Crystal	Space group	Method	Remark	Spin polarisation of a current along its best direction [%]	Largest altermagnetic splitting [eV]	Mean altermagnetic splitting [eV]
Mo2Y2O7	I4_1/a, no. 88	r²SCAN+U	not an altermagnet	0.00	0.00	0.000